Computed values

Fe-Co-Pt-Ni compound Fe5Co3PtNi (P4mm, no. 99); DFT (r2SCAN) (remark: another spin order may be lower); net magnetic moment 21.84 μB per formula unit
Ni2SiO4 (Pmma, no. 51); r²SCAN+U; net magnetic moment 0.00 μB per formula unit
Sc5NiSi3 (scandium nickel silicide) (P6_3/mcm, no. 193); DFT-PBE; net magnetic moment 0.00 μB per formula unit
Cu4ZrSe4 (I-42m); DFT (r2SCAN); net magnetic moment 0.00 μB per formula unit
MoRhSi2 (P21); DFT (r2SCAN); net magnetic moment 0.00 μB per formula unit
Ca3Y5P4 (calcium yttrium phosphide) (R-3m, no. 166); DFT (r2SCAN) (remark: the magnetic order is undecided); net magnetic moment 0.31 μB per formula unit
PbGe13O28 (Cmmm, no. 65); r²SCAN+rVV10; net magnetic moment 0.00 μB per formula unit
Ti2Ga2O (titanium gallium oxide) (P6_3/mmc, no. 194); DFT (r2SCAN); net magnetic moment 0.00 μB per formula unit
SrMg2Ga2N4 (Cm); hybrid DFT (HSE06); net magnetic moment 0.00 μB per formula unit
K2TeO3 (Cm, no. 8); hybrid DFT (HSE06); net magnetic moment 0.00 μB per formula unit
Li-Sc-Sn compound LiScSn (F-43m, no. 216); DFT (r2SCAN); net magnetic moment 0.00 μB per formula unit
CrHfN (chromium hafnium nitride) (P4/nmm, no. 129); DFT (r2SCAN); net magnetic moment 0.00 μB per formula unit
Ba3ZrRuSnO9 (Amm2); DFT-PBEsol (remark: another spin order may be lower); net magnetic moment 2.04 μB per formula unit
AgCoI4 (silver cobalt iodide) (C2, no. 5); DFT (r2SCAN); net magnetic moment 0.00 μB per formula unit
La2Fe17 (R-3m); hybrid DFT (HSE06); net magnetic moment 44.79 μB per formula unit
KCoVF6 (potassium cobalt vanadium fluoride) (C2/c, no. 15); DFT (r2SCAN); net magnetic moment 0.00 μB per formula unit